DFT results

Formula	Symmetry	Method	Result
X1-La₂SiO₅	-	DFT (r2SCAN)	rms displacement along one axis at 0 K (La) 0.033 Å; rms displacement along one axis at 0 K (Si) 0.042 Å; rms displacement along one axis at 0 K (O) 0.059 Å
Cu₂NiF₅	Cmcm, no. 63	r2SCAN+U	rms displacement along one axis at 0 K (Cu) 0.049 Å; rms displacement along one axis at 0 K (Ni) 0.043 Å; rms displacement along one axis at 0 K (F) 0.069 Å
Tl₂CdSnTe₄	I-42m, no. 121	r2SCAN+rVV10	rms displacement along one axis at 0 K (Tl) 0.051 Å; rms displacement along one axis at 0 K (Cd) 0.049 Å; rms displacement along one axis at 0 K (Sn) 0.042 Å; rms displacement along one axis at 0 K (Te) 0.044 Å
K₂Te₂O₅	P2₁/c, no. 14	DFT (r2SCAN)	rms displacement along one axis at 0 K (K) 0.061 Å; rms displacement along one axis at 0 K (Te) 0.038 Å; rms displacement along one axis at 0 K (O) 0.067 Å
MgHgSe2	P-4m2	r2SCAN+rVV10	rms displacement along one axis at 0 K (Mg) 0.063 Å; rms displacement along one axis at 0 K (Hg) 0.049 Å; rms displacement along one axis at 0 K (Se) 0.047 Å
CaBiO2Cl	P21/m	DFT (r2SCAN)	rms displacement along one axis at 0 K (Ca) 0.049 Å; rms displacement along one axis at 0 K (Bi) 0.033 Å; rms displacement along one axis at 0 K (O) 0.059 Å; rms displacement along one axis at 0 K (Cl) 0.064 Å
Sr₃FeN₃	P6₃/m, no. 176	DFT (r2SCAN)	rms displacement along one axis at 0 K (Sr) 0.042 Å; rms displacement along one axis at 0 K (Fe) 0.040 Å; rms displacement along one axis at 0 K (N) 0.062 Å
MgAl₂Si₂	P-3m1, no. 164	DFT (r2SCAN)	rms displacement along one axis at 0 K (Mg) 0.069 Å; rms displacement along one axis at 0 K (Al) 0.055 Å; rms displacement along one axis at 0 K (Si) 0.053 Å
ZnIrAsO₆	P-31c, no. 163	DFT (r2SCAN)	rms displacement along one axis at 0 K (Zn) 0.044 Å; rms displacement along one axis at 0 K (Ir) 0.026 Å; rms displacement along one axis at 0 K (As) 0.034 Å; rms displacement along one axis at 0 K (O) 0.052 Å
Ge₄SeS₃	P-1, no. 2	r2SCAN+rVV10	rms displacement along one axis at 0 K (Ge) 0.048 Å; rms displacement along one axis at 0 K (Se) 0.045 Å; rms displacement along one axis at 0 K (S) 0.055 Å
BaGe₂O₅	Cmce, no. 64	DFT (r2SCAN)	rms displacement along one axis at 0 K (Ba) 0.036 Å; rms displacement along one axis at 0 K (Ge) 0.034 Å; rms displacement along one axis at 0 K (O) 0.054 Å
LiSr3IrO6	C2/c	DFT (r2SCAN)	rms displacement along one axis at 0 K (Li) 0.098 Å; rms displacement along one axis at 0 K (Sr) 0.038 Å; rms displacement along one axis at 0 K (Ir) 0.026 Å; rms displacement along one axis at 0 K (O) 0.059 Å
Cr₂MoO₆	P4₂/mnm, no. 136	r2SCAN+U	rms displacement along one axis at 0 K (Cr) 0.036 Å; rms displacement along one axis at 0 K (Mo) 0.031 Å; rms displacement along one axis at 0 K (O) 0.052 Å
Na3RuH7	P42/mnm	DFT (r2SCAN)	rms displacement along one axis at 0 K (Na) 0.076 Å; rms displacement along one axis at 0 K (Ru) 0.040 Å; rms displacement along one axis at 0 K (H) 0.151 Å
TiSb₃S₈	R-3m, no. 166	r2SCAN+rVV10	rms displacement along one axis at 0 K (Ti) 0.050 Å; rms displacement along one axis at 0 K (Sb) 0.040 Å; rms displacement along one axis at 0 K (S) 0.055 Å
CoRh₂O₄	Fd-3m, no. 227	r2SCAN+U	rms displacement along one axis at 0 K (Co) 0.040 Å; rms displacement along one axis at 0 K (Rh) 0.029 Å; rms displacement along one axis at 0 K (O) 0.050 Å